HfVS4 (#13)
functional: PBE+D3(BJ)
volume of the unit cell (Z = 2): 226.5 Å³
volume per atom: 18.87 Å³